Calculated properties

## N2 Si1 Zn1 in P3m1, trigonal, +2% biaxial strain in the (10-10) plane
DFT (LDA) results
orientationally averaged effective hole mass (harmonic average): 0.618 m0